r²SCAN gives Th5Ge4As (space group I4/m) a density of states at the Fermi energy including spin-orbit interaction of 0.35 per eV per atom.
r²SCAN+rVV10 gives La2TeI2 (space group R-3m) a density of states at the Fermi energy including spin-orbit interaction of 0.50 per eV per atom.
r²SCAN gives monoclinic Rh2Pt2Cu (space group C2/m) a density of states at the Fermi energy including spin-orbit interaction of 1.24 per eV per atom and an atomisation energy per atom including spin-orbit effects of 4.99 eV per atom.
r²SCAN predicts that TiPtCuAl (space group F-43m) has a density of states at the Fermi energy including spin-orbit interaction of 0.32 per eV per atom and an atomisation energy per atom including spin-orbit effects of 5.09 eV per atom.
r²SCAN gives La2YIr4Ge3 (space group P-4m2) a density of states at the Fermi energy including spin-orbit interaction of 0.49 per eV per atom.
r²SCAN+rVV10 gives rhombohedral InSbTe2 (space group R3m) a density of states at the Fermi energy including spin-orbit interaction of 0.04 per eV per atom.
r²SCAN predicts that tetragonal Ti2CoPt (space group P4/mmm) has a density of states at the Fermi energy including spin-orbit interaction of 0.59 per eV per atom and an atomisation energy per atom including spin-orbit effects of 5.39 eV per atom.
r²SCAN gives TaNb2C3 (space group C2/m) a density of states at the Fermi energy including spin-orbit interaction of 0.32 per eV per atom and an atomisation energy per atom including spin-orbit effects of 7.83 eV per atom.
r²SCAN gives Ca5Ag2Sn5 (space group C2/m) a density of states at the Fermi energy including spin-orbit interaction of 0.39 per eV per atom.
r²SCAN gives monoclinic TiTaS3 (space group P21/m) a density of states at the Fermi energy including spin-orbit interaction of 0.42 per eV per atom and an atomisation energy per atom including spin-orbit effects of 5.57 eV per atom.
r²SCAN predicts that orthorhombic LiTl (space group Cmce) has a density of states at the Fermi energy including spin-orbit interaction of 0.29 per eV per atom.
r²SCAN predicts that monoclinic TiWAs4 (space group Cm) has a density of states at the Fermi energy including spin-orbit interaction of 0.04 per eV per atom.